crystal & symmetry & functional & remark & result \\
\hline
AuCs$_{2}$As & Cmcm, orthorhombic & DFT (LDA) & doubtful: it relaxed to a cell whose proportions differ from the given one's by over 8% & volume of the unit cell 510.7 Å³; number of atoms in the cell 16 \\
AlRbS$_{2}$ & Immm, orthorhombic & DFT-r2SCAN & - & volume of the unit cell 462.6 Å³; number of atoms in the cell 16; volume per atom 28.91 Å³ \\
Cu6Ga & R-3m & DFT-r2SCAN & - & unit cell volume (hexagonal axes, Z = 3) 249.3 Å³; volume per atom 11.87 Å³ \\
MgCd2SnO4 & Amm2 & MACE-MPA-0 (machine-learned potential) & - & unit cell volume 247.2 Å³; number of atoms in the cell 16 \\
MnK$_{2}$Cl$_{4}$Br$_{2}$ & I4/mmm, tetragonal & DFT-PBEsol & - & conventional cell volume 470.1 Å³; number of atoms in the cell 18 \\
TaS$_{3}$ & P2$_{1}$/m, monoclinic & rev-vdW-DF2 & - & unit-cell volume (16 atoms) 297.9 Å³; volume per atom 18.62 Å³ \\
LaCrO3 & Pnma & r2SCAN+U & - & unit cell volume 236.0 Å³; number of formula units Z 4 \\
In$_{2}$TlNi$_{2}$ & P$\bar{3}$m1, trigonal & DFT-r2SCAN & - & volume of the conventional unit cell 90.45 Å³; number of atoms in the cell 5 \\
Hg$_{2}$SSe & Pmc2$_{1}$, orthorhombic & DFT-PBEsol & - & volume of the unit cell 217.9 Å³; number of formula units Z 2 \\
In2ZrBr3Cl3 & Cm & r2SCAN+rVV10 & - & volume of the conventional unit cell (18 atoms) 527.0 Å³ \\
CoMn$_{3}$ & Pm$\bar{3}$m, cubic & mBEEF & doubtful & unit cell volume 40.11 Å³; number of formula units Z 1; volume per atom 10.03 Å³ \\
AuPdSrBa & Amm2, orthorhombic & DFT-r2SCAN & - & cell volume (Z = 2) 242.4 Å³; volume per atom 30.30 Å³ \\
VGa$_{2}$NiO$_{6}$ & C2/c, monoclinic & r2SCAN+U & - & volume of the conventional unit cell 427.2 Å³; number of atoms in the cell 40 \\
Pd$_{2}$Fe$_{2}$RbAs$_{2}$ & C2/m, monoclinic & DFT-r2SCAN & - & cell volume 281.8 Å³; number of formula units Z 2 \\
Al$_{2}$In$_{3}$BN$_{6}$ & P31m, trigonal & PET-OMAD-S (machine-learned potential) & - & conventional cell volume (12 atoms) 143.7 Å³; volume per atom 11.98 Å³ \\
Bi$_{2}$TeO$_{6}$ & Cmce, orthorhombic & DFT-HSE06 & - & cell volume V 482.0 Å³; number of atoms in the cell 36 \\